Calculations on RhMoV14 in P4/mmm with r2SCAN yield a Poisson's ratio of 0.39, a mass per unit volume of 7.08 g/cm3 and a B of 195 GPa.

Calculations on La2Zn4Ga3Ge in P-4m2 with r2SCAN yield a Poisson's ratio of 0.29, a mass per unit volume of 6.97 g/cm3 and a B of 78.6 GPa.